First-principles data

ordered Ag₂Te₀.₅S₂.₅ (I4/m) by r2SCAN => heat capacity at 50 K and constant volume 52.0 J/(mol K), heat capacity at 100 K and constant volume 90.5 J/(mol K), heat capacity at 200 K and constant volume 114.0 J/(mol K), heat capacity at 298 K and constant volume 119.5 J/(mol K), heat capacity at 600 K and constant volume 123.5 J/(mol K), heat capacity at 1000 K and constant volume 124.0 J/(mol K)
TaNd₃O₇ (C222₁) by r2SCAN => heat capacity at 50 K and constant volume 44 J/(mol K), heat capacity at 100 K and constant volume 103 J/(mol K), heat capacity at 200 K and constant volume 183 J/(mol K), heat capacity at 298 K and constant volume 221 J/(mol K), heat capacity at 600 K and constant volume 258 J/(mol K), heat capacity at 1000 K and constant volume 268 J/(mol K)
Ba6Re2ON6 (R-3) by r2SCAN => heat capacity at 50 K and constant volume 134 J/(mol K), heat capacity at 100 K and constant volume 232 J/(mol K), heat capacity at 200 K and constant volume 300 J/(mol K), heat capacity at 298 K and constant volume 327 J/(mol K), heat capacity at 600 K and constant volume 358 J/(mol K), heat capacity at 1000 K and constant volume 368 J/(mol K)
Ag2CdSnS4 (Pmn21) by r²SCAN+rVV10 => heat capacity at 50 K and constant volume 76.0 J/(mol K), heat capacity at 100 K and constant volume 124.0 J/(mol K), heat capacity at 200 K and constant volume 169.6 J/(mol K), heat capacity at 298 K and constant volume 184.8 J/(mol K), heat capacity at 600 K and constant volume 196.0 J/(mol K), heat capacity at 1000 K and constant volume 198.4 J/(mol K)